First-principles data

rhombohedral Hf3Gd4O12 (#146) by r2SCAN meta-GGA -> unit cell volume (hexagonal axes, Z = 3) 757.0 Å³, volume per atom 13.28 Å³
orthorhombic CuBiLa2S5 (#62) by r2SCAN meta-GGA -> unit-cell volume 823.3 Å³, number of formula units Z 4
orthorhombic Nb2W (#69) by DFT (PBEsol) -> conventional cell volume (Z = 4) 201.2 Å³
monoclinic CdGa4 (#12) by DFT (PBEsol) -> cell volume V 196.4 Å³, number of formula units Z 2
trigonal Al2Cu2Ag (#156) by AM05 -> conventional cell volume (Z = 1) 74.22 Å³
tetragonal SnPbTe2 (#123) by r2SCANh -> conventional cell volume (4 atoms) 134.2 Å³
orthorhombic FeTi3N (#63) by r2SCAN meta-GGA -> unit-cell volume 252.6 Å³, number of atoms in the cell 20
tetragonal Sn2MgS2Se (#139) by DFT (PBEsol) -> unit-cell volume 274.7 Å³, number of atoms in the cell 12
trigonal CuMgNF (#156) by DFT (PBEsol) -> unit cell volume (Z = 1) 53.23 Å³
tetragonal Ni3Co3Mg2C2 (#99) by r2SCAN meta-GGA -> cell volume 106.1 Å³, number of atoms in the cell 10
OsO2F4 (P61) by rVV10 -> cell volume 565.3 Å³, number of formula units Z 6
K4AsF (R-3m) by DFT (PBE) -> unit-cell volume (hexagonal axes, Z = 3) 574.6 Å³
PtCo2Ru2Al5 (C2/m) by PET-OMat-S (machine-learned potential) -> cell volume 288.5 Å³, number of formula units Z 2, volume per atom 14.42 Å³
trigonal Sn2Pb4STe5 (#156) by r2SCAN meta-GGA -> volume of the unit cell 392.9 Å³, number of atoms in the cell 12
tetragonal TaN (#109) by SevenNet-l3i5 (machine-learned potential) -> unit cell volume (Z = 4) 87.50 Å³, volume per atom 10.94 Å³
orthorhombic BiZr2Sc (#63) by r2SCAN meta-GGA -> cell volume V 382.7 Å³, number of atoms in the cell 16
rhombohedral BaSbO3 (#148) by r2SCAN meta-GGA -> volume of the unit cell (hexagonal axes) 457.8 Å³, number of atoms in the cell 30, volume per atom 15.26 Å³
Ca3Mn2O7 (I4/mmm) by r2SCAN meta-GGA -> unit cell volume (Z = 2) 263.8 Å³
monoclinic SnHgSTe (#12) by SevenNet-l3i5 (machine-learned potential) -> conventional cell volume 428.4 Å³, number of atoms in the cell 16
LiBeP (P4/nmm) by r2SCAN meta-GGA -> volume of the unit cell (Z = 2) 78.18 Å³
NbN (I41md) by rev-vdW-DF2 -> volume of the unit cell 88.04 Å³, number of atoms in the cell 8
tetragonal ZnCr (#123) by vdW-DF-cx (remark: not the ground state; doubtful) -> cell volume 24.32 Å³, number of formula units Z 1
rhombohedral Mo2Cr4V (#166) by DFT (PBEsol) -> cell volume V (hexagonal axes) 265.1 Å³, number of atoms in the cell 21
hexagonal SrCsSb (#194) by DFT (PBEsol) -> unit cell volume 225.7 Å³, number of atoms in the cell 6